HSE06 + spin-orbit coupling run on LiBeSb in P6_3mc, No. 186 finished: undoped Seebeck coefficient with scattering by density of states (600 K) = 736 μV/K, undoped Seebeck coefficient with scattering by density of states (900 K) = 492 μV/K